First-principles data

At the DFT-r2SCAN level, Ga₄Sc₂Sr (Immm) shows an enthalpy of formation of -0.6 eV per atom.
According to DFT-r2SCAN, Cu3PO4 (P-3m1) has a r2SCAN band gap before spin-orbit correction of 0.73 eV.
According to DFT-PBEsol, V₅Zr₄ (I4/mmm) (magnetic moments reversed on every other (001) plane) has a unit-cell edge length a of 9.867 angstrom, a unit-cell parameter c of 3.123 angstrom, a ρ of 6.769 g cm⁻³ and an average nearest-neighbor distance of 2.647 angstrom.
At the OFR2 level, a neutral Ar interstitial in ScSb (P63/mmc) (32-atom cell) shows an electronic DOS in a window of about ±0.4 eV centered on the Fermi energy of 0.221 states/eV per atom.
At the DFT-r2SCAN level, La5Ga2Si (I4/mcm) shows a Ga-site Vzz of 3.24 ×10²¹ V/m², a gallium electric field gradient (EFG) asymmetry parameter of 0.93, a magnitude of CQ(Ga) of 13.4 MHz, a max. NQR freq. (Ga) of 7.61 MHz, a Si-site Vzz of -1.09 ×10²¹ V/m² and a silicon electric field gradient (EFG) asymmetry parameter of 0.00.
According to r2SCAN+rVV10, LiBiSe2 (R-3m) has a calculated Eg of 1.3 eV.
At the r2SCAN+rVV10 level, C10H6N2O2 (P-1) shows a CB effective mass me* at 22° from the a* direction of 1.1 mₑ, a conduction-band effective mass 18° off the ac-plane normal of 3.8 mₑ and a me* (17° from [001]) of 20 mₑ.
At the r2SCAN+rVV10 level, a Va_P[0] center in InK₃P₂ (Ibam) (P-rich) shows a formation energy of the unrelaxed defect of 2.67 eV and a Δμ_tot of 1 μ_B.